TlAgReCl6 (space group P-31c) was studied in r2SCAN+rVV10, where its effective mass of holes in the a–b plane equals 3.7 mₑ and its hole effective mass along the c axis equals 3.0 mₑ.

Within r2SCAN with HSE06 band edges, V_S in trigonal Ca1 Cu2 S2 (space group P-3m1) (in the growth that favours it most) is found to have a formation energy with the Fermi level at midgap of 2.84 eV.

Within r2SCAN, Ba2AlSbO6 (space group Fm-3m) (at 600 K) is found to have a lattice thermal conductivity κ_L of 4.6 W m⁻¹ K⁻¹, a lattice thermal conductivity κ_pure of isotopically pure material of 4.6 W m⁻¹ K⁻¹, a polycrystalline lattice thermal conductivity (100 nm grain size) of 3.4 W m⁻¹ K⁻¹, a lattice contribution to the thermal diffusivity of 1.5 mm²/s, a ρc_v of 3.07 MJ/(m³ K) and a heat-capacity-weighted anharmonic phonon linewidth as a percentage of frequency of 4.7.

Within r2SCAN+rVV10, alpha-K2ZnBr4 is found to have a bulk-to-shear modulus ratio of 3.00, a P-wave velocity V_P of 2.46 km s⁻¹, a shear-wave speed c_s of 1.18 km s⁻¹, a Debye velocity of 1.33 km s⁻¹, a T_D of 124 K and a minimum lattice thermal conductivity κ_min of 0.27 W m⁻¹ K⁻¹.

A (010)-oriented surface of monoclinic Br4 Ga1 In1 (space group P2/c) (top layer 2 Br, then In, from the bulk band edges) was studied in HSE06, where its surface ionization potential equals 7.05 eV.

triclinic C16H10CdN4O4S2 (space group P-1) was studied in HSE06, where its calculated bandgap equals 3.69 eV.

Within r2SCAN+U+rVV10, triclinic Br8 Fe2 Rb1 Sn1 (space group P1) is found to have an electron effective mass of 22.00 mₑ.

Within PET-OMAD-S (machine-learned potential), monoclinic Ag3 Al1 (space group C2/m) is found to have a volume per atom of 16.2 Å³ per atom.